## PbH₄ (C2/c)
r2SCAN+rVV10 results
conventional cell volume: 294.2 Å³
number of atoms in the cell: 20

## GaIn₃Se₄ (P3m1)
MACE-MPA-0+D3(BJ) (machine-learned potential) results
conventional cell volume: 231.6 Å³
number of formula units Z: 1

## In₂CuAgSe₄ (I4̄)
r2SCAN+rVV10 results
volume of the unit cell (Z = 2): 413.3 Å³

## Ni₃Pt₃FeCo (P4̄m2)
PET-OMat-S (machine-learned potential) results
cell volume (Z = 1): 103.3 Å³
volume per atom: 12.91 Å³

## Zn₂MgSSe₂ (Cm)
r2SCAN results
volume of the unit cell: 272.7 Å³
number of formula units Z: 2
volume per atom: 22.73 Å³

## IrYGe₂ (Immm)
r2SCAN results
unit cell volume (Z = 8): 606.1 Å³
volume per atom: 18.94 Å³

## CaRbCsI₄ (I4mm)
PET-MAD-S 1.6 (machine-learned potential) results
conventional cell volume: 707.7 Å³
number of atoms in the cell: 14

## GaInSe₂ (P6̄m2)
LDA results
volume of the conventional unit cell (8 atoms): 203.6 Å³

## HHgOF (Pnma)
PBEsol results
volume of the unit cell: 209.5 Å³
number of formula units Z: 4

## SrY2Se4 (P2/m)
PBEsol results
unit cell volume: 204.7 Å³
number of formula units Z: 1

## rock-salt lanthanum monotelluride (Fm3̄m)
SevenNet-l3i5 (machine-learned potential) results
unit cell volume: 273.6 Å³
number of formula units Z: 4
volume per atom: 34.20 Å³

## NbTaCs₂O₆ (Fm3̄m)
LAK results
unit cell volume (40 atoms): 574.3 Å³

## Gd₃Sb₅O₁₂ (I4̄3m)
r2SCAN results
cell volume (80 atoms): 1290 Å³

## Ba2SrCaS4 (P2/m)
MACE-MPA-0 (machine-learned potential) results
cell volume: 237.1 Å³
number of formula units Z: 1
volume per atom: 29.63 Å³

## Sb4SeTe5 (C2/m)
PBEsol results
conventional cell volume: 634.8 Å³
number of formula units Z: 2
volume per atom: 31.74 Å³

## In₄Al₂SbPAs₄ (Cm)
r2SCAN results
cell volume: 648.5 Å³
number of atoms in the cell: 24

## post-perovskite RhCaO₃
PBEsol results
conventional cell volume: 219.0 Å³
number of formula units Z: 4

## Ga₄InPSb₄ (I4̄)
SCAN+rVV10 results
unit cell volume: 550.8 Å³
number of formula units Z: 2

## SnAu₂Pd₂ (Imma)
r2SCAN results
unit cell volume (20 atoms): 352.4 Å³
volume per atom: 17.62 Å³

## PdPtSi (P4/nmm)
r2SCAN results
unit cell volume (6 atoms): 87.28 Å³

## La₂SbO₅ (P1̄)
r2SCAN+rVV10 results
unit cell volume: 497.6 Å³
number of formula units Z: 4

## CuCoF6 (P21/c)
r2SCAN+U results
volume of the unit cell (16 atoms): 183.8 Å³

## Co₃HoB₂ (P6/mmm)
MACE-MPA-0 (machine-learned potential) results
conventional cell volume (Z = 1): 64.20 Å³

## V₂Nb₃Al₁₀Li₅N₂₀ (P2₁)
r2SCAN results
conventional cell volume: 886.4 Å³
number of formula units Z: 2

## PdPtSi₂ (Pmn2₁)
PBEsol results
cell volume: 117.8 Å³
number of atoms in the cell: 8
volume per atom: 14.72 Å³

## Rh₃Ti₂ (I4/mmm)
PBEsol results
conventional cell volume (Z = 2): 143.9 Å³
volume per atom: 14.39 Å³

## TlCuGeS₄ (I4̄)
PBEsol results
volume of the conventional unit cell: 313.7 Å³
number of atoms in the cell: 14

## Mg₃Te₂Se (Cc)
HSEsol results
cell volume V (Z = 4): 731.0 Å³

## filled skutterudite Fe₄NdP₁₂
PBE results
volume of the conventional unit cell: 477.0 Å³
number of atoms in the cell: 34

## Al₄Co₃ (R3̄m)
r2SCAN results
unit cell volume (hexagonal axes): 266.5 Å³
number of formula units Z: 3
volume per atom: 12.69 Å³

## Ga₃Co₄Ge (R3)
r2SCAN results
cell volume V (hexagonal axes): 292.3 Å³
number of formula units Z: 3
volume per atom: 12.18 Å³

## Pt5Al3 (Cmmm)
MACE-MPA-0 (machine-learned potential) results
unit cell volume: 236.7 Å³
number of formula units Z: 2